β-Al0.25In0.25Ga1.5O3/β-(Al0.125Ga0.875)2O3 grown on β-Al0.25In0.25Ga1.5O3(001) by a dielectric-dependent hybrid + SOC -> electron barrier from the first layer into the second 0.156 eV, calculated first layer's gap 4.93 eV, calculated second layer's gap 5.05 eV
InAlP (75% In)/AlGaAs (37.5% Al) grown on GaAs(001) by HSE06 + SOC -> electron barrier from the first layer into the second 0.124 eV, hole barrier from the first layer into the second -0.314 eV, calculated first layer's gap 2.002 eV, calculated second layer's gap 1.812 eV
GaAsP (18.75% P)/AlGaAs (31.25% Al) grown on GaAs(110) by HSE06 + SOC -> electron barrier from the first layer into the second 0.172 eV, hole barrier from the first layer into the second 0.114 eV, calculated first layer's gap 1.433 eV, calculated second layer's gap 1.719 eV
In0.6875Ga0.3125P/In0.125Ga0.875P on GaAs0.5P0.5(001) by HSE06 + SOC -> electron barrier from the first layer into the second 0.218 eV, hole barrier from the first layer into the second 0.135 eV, calculated first layer's gap 1.711 eV, calculated second layer's gap 2.063 eV
AlGaSb (75% Al)/AlSb grown on GaSb(001) by HSE06 + SOC -> electron barrier from the first layer into the second -0.012 eV, hole barrier from the first layer into the second 0.118 eV, calculated first layer's gap 1.350 eV, calculated second layer's gap 1.456 eV
GaAsP (37.5% P)/In0.1875Al0.375Ga0.4375P grown on GaAs(001) by HSE06 + SOC -> electron barrier from the first layer into the second -0.114 eV, hole barrier from the first layer into the second 0.480 eV, calculated first layer's gap 1.605 eV, calculated second layer's gap 1.971 eV
KTaO3/KTa0.25Sb0.75O3 grown on KTaO3(001) by a dielectric-dependent hybrid + SOC (remark: this method failed a lab check: barrier for electrons) -> electron barrier from the first layer into the second -1.026 eV
In0.9375Al0.0625As0.1875P0.8125/InGaAs (50% In) grown on InP(001) by HSE06 + SOC -> electron barrier from the first layer into the second -0.287 eV, hole barrier from the first layer into the second -0.368 eV, calculated first layer's gap 1.306 eV, calculated second layer's gap 0.652 eV
LaAl0.5Sc0.5O3/La0.5Y0.5Al0.5Sc0.5O3 on La0.5Y0.5Al0.5Sc0.5O3(001) by a dielectric-dependent hybrid + SOC (remark: this method failed a lab check: barrier for electrons) -> electron barrier from the first layer into the second 0.148 eV
MgS/ZnS0.6875Se0.0625Te0.25 grown on GaAs(001) by HSE06 + SOC -> electron barrier from the first layer into the second -0.418 eV, hole barrier from the first layer into the second -1.873 eV, calculated first layer's gap 4.534 eV, calculated second layer's gap 2.244 eV
Al0.75Ga0.25N/In0.25Al0.75N on GaN(0001) by HSE06 + SOC -> electron barrier from the first layer into the second -0.803 eV, calculated first layer's gap 4.544 eV, calculated second layer's gap 3.569 eV
La0.5Bi0.5GaO3/PbTiO3 grown on SrTiO3(001) by a dielectric-dependent hybrid + SOC (remark: this method failed a lab check: barrier for electrons) -> electron barrier from the first layer into the second -1.201 eV
La0.5Bi0.5Sc0.5In0.5O3/KTaO3 on KTaO3(001) by a dielectric-dependent hybrid + SOC (remark: this method failed a lab check: barrier for electrons) -> electron barrier from the first layer into the second -1.163 eV
AlN/AlGaN (81.25% Al) grown on Al0.1875Ga0.8125N(0001) by HSE06 + SOC -> electron barrier from the first layer into the second -0.359 eV, calculated first layer's gap 5.183 eV, calculated second layer's gap 4.765 eV
ZnCdSe (25% Zn)/MgSeTe (75% Te) grown on GaSb(001) by HSE06 + SOC -> electron barrier from the first layer into the second 1.42 eV, hole barrier from the first layer into the second -0.112 eV, calculated first layer's gap 1.45 eV, calculated second layer's gap 2.76 eV
In0.75Al0.25As0.375P0.625/InP grown on InP(001) by HSE06 + SOC -> electron barrier from the first layer into the second -0.153 eV, hole barrier from the first layer into the second 0.094 eV, calculated first layer's gap 1.443 eV, calculated second layer's gap 1.384 eV